{"formula": "orthorhombic Ti5VIr6 (001) surface", "sg": "No. 71", "case": "18.2 Å film", "xc": "vdW-DF-cx", "remark": "doubtful: it includes the strain energy of another functional's geometry", "specific surface energy [J/m2]": 3.19}
{"formula": "Nb36MnSi23", "sg": "Pmm2", "case": "(111) surface, no spin", "xc": "GGA-PBEsol", "specific surface energy [J/m2]": 2.53}
{"formula": "tetragonal BaIn2Te4 (101) surface", "sg": "No. 125", "case": "8.1 Å film", "xc": "GGA-PBEsol", "specific surface energy [J/m2]": 0.44}
{"formula": "tetragonal Ti2Nb2CN3 (110) surface", "sg": "No. 123", "case": "8.6 Å film", "xc": "HISS", "remark": "doubtful: it includes the strain energy of another functional's geometry", "specific surface energy [J/m2]": 1.51}
{"formula": "monoclinic Pt2Cu (30-1) surface", "sg": "No. 12", "xc": "r2SCAN+rVV10", "specific surface energy [J/m2]": 2.05}
{"formula": "Y2In", "sg": "P63/mmc", "case": "(11-20) surface, ending in Y2In over Y2In", "xc": "r²SCAN", "specific surface energy [J/m2]": 0.95}
{"formula": "Cu6SnWSe8", "sg": "F-43m", "case": "(110) surface, ending in half a plane of Cu4Se4 over Cu2SnWSe4", "xc": "r²SCAN", "specific surface energy [J/m2]": 0.29}
{"formula": "Y2MgHfO6", "sg": "P21/c", "case": "(010) surface, ending in 2 O over YO", "xc": "r²SCAN", "specific surface energy [J/m2]": 1.52}
{"formula": "trigonal Sc2MoO6 (10-11) surface", "sg": "No. 150", "xc": "r²SCAN", "specific surface energy [J/m2]": 0.98}
{"formula": "monoclinic AgMnO4 (010) surface", "sg": "No. 14", "case": "12.5 Å film", "xc": "GGA-PBEsol", "specific surface energy [J/m2]": 0.21}
{"formula": "CuAu-ordered Ga2SbAs (210) surface", "sg": "No. 115", "xc": "r2SCAN+rVV10", "specific surface energy [J/m2]": 0.82}
{"formula": "LuNb6Cl18", "sg": "R-3", "case": "(10-14) surface, ending in Cl over Cl, Cl, Cl, Nb and Cl", "xc": "r2SCAN+rVV10", "specific surface energy [J/m2]": 0.40}
{"formula": "tetragonal MgZrN2 (110) surface", "sg": "No. 141", "case": "14.1 Å film", "xc": "PET-OMAD-S (machine-learned potential)", "specific surface energy [J/m2]": 2.63}
{"formula": "PbNbO3", "sg": "Imma", "case": "(031) surface", "xc": "r²SCAN", "specific surface energy [J/m2]": 0.62}
{"formula": "Nb13Pd3", "sg": "R-3m", "case": "(10-10) surface", "xc": "r²SCAN", "specific surface energy [J/m2]": 2.47}
{"formula": "IrCo", "sg": "I41/amd", "case": "(001) surface, 3.7 Å film", "xc": "PET-OMat-S (machine-learned potential)", "specific surface energy [J/m2]": 2.80}